At the r2SCAN level, SrGa2Si2O8 in P21/c (at 600 K) shows a lattice contribution to the thermal conductivity of 1.7 W m⁻¹ K⁻¹, a phonon thermal conductivity of the isotopically pure crystal of 1.7 W m⁻¹ K⁻¹, a lattice thermal conductivity including grain-boundary scattering (100 nm grains) of 1.4 W m⁻¹ K⁻¹, a lattice component of thermal diffusivity of 0.66 mm²/s, an isochoric heat capacity Cv of 2.63 MJ/(m³ K) and a heat-capacity-weighted anharmonic linewidth (% of frequency) of 3.7.
According to r2SCAN, Mg$_4$Nb$_2$O$_9$ in P-3c1, #165 (for T = 600 K) has a lattice contribution to the thermal conductivity of 3.8 W m⁻¹ K⁻¹, a phonon thermal conductivity of the isotopically pure crystal of 3.8 W m⁻¹ K⁻¹, a lattice thermal conductivity including grain-boundary scattering (100 nm grains) of 3.1 W m⁻¹ K⁻¹, a lattice component of thermal diffusivity of 1.1 mm²/s, an isochoric heat capacity Cv of 3.54 MJ/(m³ K) and a heat-capacity-weighted anharmonic linewidth (% of frequency) of 4.2.
At the r2SCAN+U level, iron orthotantalate (FeTaO$_4$) in Pbcn, #60 (for T = 600 K) shows a phonon thermal conductivity along the a axis of 3.1 W m⁻¹ K⁻¹, a lattice thermal conductivity κ$_l$ in the b direction of 3.4 W m⁻¹ K⁻¹ and a lattice thermal conductivity along the c axis of 3.7 W m⁻¹ K⁻¹.
At the r2SCAN+rVV10 level, Ba$_3$Mg$_2$As$_4$ in C2/m, #12 (for T = 600 K) shows a phonon thermal conductivity along the a axis of 0.99 W m⁻¹ K⁻¹, a lattice thermal conductivity κ$_l$ in the b direction of 1.5 W m⁻¹ K⁻¹ and a lattice thermal conductivity along the c axis of 0.87 W m⁻¹ K⁻¹.
According to r2SCAN+rVV10, YSiTe$_3$ in P-31m, #162 (for T = 600 K) has a phonon thermal conductivity along the a axis of 2.1 W m⁻¹ K⁻¹, a lattice thermal conductivity κ$_l$ in the b direction of 2.1 W m⁻¹ K⁻¹ and a lattice thermal conductivity along the c axis of 0.56 W m⁻¹ K⁻¹.
At the r2SCAN level, YAlTiO5 in Pbam (at 300 K) shows a phonon thermal conductivity along the a axis of 5.4 W m⁻¹ K⁻¹, a lattice thermal conductivity κ$_l$ in the b direction of 8.2 W m⁻¹ K⁻¹ and a lattice thermal conductivity along the c axis of 7.9 W m⁻¹ K⁻¹.
At the r2SCAN level, SrHfWO$_6$ in P-31c, #163 (for T = 600 K) shows a lattice contribution to the thermal conductivity of 2.1 W m⁻¹ K⁻¹, a phonon thermal conductivity of the isotopically pure crystal of 2.1 W m⁻¹ K⁻¹, a lattice thermal conductivity including grain-boundary scattering (100 nm grains) of 1.8 W m⁻¹ K⁻¹, a lattice component of thermal diffusivity of 0.78 mm²/s, an isochoric heat capacity Cv of 2.63 MJ/(m³ K) and a heat-capacity-weighted anharmonic linewidth (% of frequency) of 6.2.
According to r2SCAN, CaLu2O4 in Fd-3m (at 600 K) has a lattice contribution to the thermal conductivity of 6.8 W m⁻¹ K⁻¹, a phonon thermal conductivity of the isotopically pure crystal of 6.8 W m⁻¹ K⁻¹, a lattice thermal conductivity including grain-boundary scattering (100 nm grains) of 3.9 W m⁻¹ K⁻¹, a lattice component of thermal diffusivity of 2.6 mm²/s, an isochoric heat capacity Cv of 2.62 MJ/(m³ K) and a heat-capacity-weighted anharmonic linewidth (% of frequency) of 3.8.
At the r2SCAN level, PdSb2O6 in P42/mnm (at 600 K) shows a lattice contribution to the thermal conductivity of 12 W m⁻¹ K⁻¹, a phonon thermal conductivity of the isotopically pure crystal of 12 W m⁻¹ K⁻¹, a lattice thermal conductivity including grain-boundary scattering (100 nm grains) of 8.0 W m⁻¹ K⁻¹, a lattice component of thermal diffusivity of 3.6 mm²/s, an isochoric heat capacity Cv of 3.19 MJ/(m³ K) and a heat-capacity-weighted anharmonic linewidth (% of frequency) of 2.0.
According to r2SCAN, La4SiO8 in Pnma (at 600 K) has a lattice contribution to the thermal conductivity of 1.4 W m⁻¹ K⁻¹, a phonon thermal conductivity of the isotopically pure crystal of 1.4 W m⁻¹ K⁻¹, a lattice thermal conductivity including grain-boundary scattering (100 nm grains) of 1.3 W m⁻¹ K⁻¹, a lattice component of thermal diffusivity of 0.57 mm²/s, an isochoric heat capacity Cv of 2.50 MJ/(m³ K) and a heat-capacity-weighted anharmonic linewidth (% of frequency) of 5.0.
According to r2SCAN+U, NiMnO$_2$F$_2$ in P2/c, #13 (for T = 600 K) has a lattice contribution to the thermal conductivity of 7.2 W m⁻¹ K⁻¹, a phonon thermal conductivity of the isotopically pure crystal of 7.2 W m⁻¹ K⁻¹, a lattice thermal conductivity including grain-boundary scattering (100 nm grains) of 5.6 W m⁻¹ K⁻¹, a lattice component of thermal diffusivity of 1.9 mm²/s, an isochoric heat capacity Cv of 3.80 MJ/(m³ K) and a heat-capacity-weighted anharmonic linewidth (% of frequency) of 2.1.
According to r2SCAN+U, CsCr(CO$_3$)$_2$ in R-3, #148 (for T = 600 K) has a phonon thermal conductivity along the a axis of 2.2 W m⁻¹ K⁻¹, a lattice thermal conductivity κ$_l$ in the b direction of 2.2 W m⁻¹ K⁻¹ and a lattice thermal conductivity along the c axis of 0.81 W m⁻¹ K⁻¹.